Computed values

The (11$\bar{2}$0) facet of B$_{12}$BaH$_{12}$ (space group P31c) (terminated by a half-occupied layer of H over a half-occupied layer of H, a half-occupied layer of H, B, H, B, B, a half-occupied layer of H and B, from the bulk band edges) was studied in HSE06, where its surface ionization potential equals 8.42 eV. Within r2SCAN, PbHg4Te5 (space group I-4m2) is found to have an enthalpy of formation of -0.19 eV atom⁻¹. Within r2SCAN+U, CaMg$_{30}$O$_{32}$Ti (space group P4/mmm) is found to have a formation energy relative to the convex hull of 32 meV/atom and a mass per unit volume of 3.63 g/cm^3. Within PBEsol, CGaTa$_{2}$ (space group R3m) is found to have an electrical resistivity at 300 K of 15.8 μΩ cm. Within r2SCAN+U shifted to the HSE06 gap, ClCoO$_{2}$Ra (space group Cmcm) is found to have a static refractive index n(0) of 1.82, an optical dielectric constant of 3.32, an optical constant n at 589 nm of 1.87, a birefringence in the long-wavelength limit of 0.263, a double refraction for 589 nm light of 0.305 and a V-number of 25. Within r2SCAN, NiRuScSi$_{2}$ (space group I$\bar{4}$m2) is found to have an enthalpy of formation of -0.83 eV atom⁻¹. Within r2SCAN and r2SCAN+rVV10, Cd$_{2}$SeTe$_{2}$Zn (space group Cmc2$_{1}$) (remark: signs depend on the cell's orientation) is found to have an optical-phonon contribution to the Pockels tensor element r$_{33}$ of 0.63 pm/V, an optical-phonon contribution to the Pockels tensor element r$_{13}$ of -0.60 pm/V, an optical-phonon contribution to the Pockels tensor element r$_{23}$ of -0.57 pm/V, an optical-phonon contribution to the Pockels tensor element r$_{42}$ of -0.41 pm/V and an optical-phonon contribution to the Pockels tensor element r$_{51}$ of -0.34 pm/V. Within r2SCAN, AgGa$_{3}$Hf$_{2}$ (space group Cm) (remark: metallic, and in good metals electrons carry most of the heat) is found to have a Pugh's ratio B/G of 2.43, a longitudinal wave velocity of 4.27 km/s, a transverse speed of sound of 2.20 km/s, an average speed of sound of 2.46 km/s, a T$_{Debye}$ of 283 K and a κ$_{ph}$,min of 0.72 W/(m K). Within HSE06, Re replacing Ta in Li$_{7}$O$_{6}$Ta (space group R3) (1 in 4) is found to have a calculated largest energy gap near the Fermi level of 2.048 eV, a calculated ε(lowest unoccupied) − ε(highest occupied) of 1.703 eV, a total spin moment m$_{s}$ of the cell of 2 μB and a highest spin magnetic moment among all atomic sites of 1.622 μB. Within r2SCAN, BiCuLa$_{2}$S$_{5}$ (space group Pnma) is found to have an average phonon frequency of the La atoms of 105 cm⁻¹, an average phonon frequency of the Bi atoms of 82 cm⁻¹, an average phonon frequency of the Cu atoms of 102 cm⁻¹ and an average phonon frequency of the S atoms of 215 cm⁻¹. CaH$_{6}$Zr (space group Fm$\bar{3}$m) was studied in r2SCAN, where its frequency of the lowest Γ-point optical mode (negative values denote imaginary frequencies) equals -481.0 cm⁻¹. Within r2SCAN, Co$_{2}$CrGa (space group Fm$\bar{3}$m) is found to have a density of states at the Fermi energy of 0.50 per eV per atom.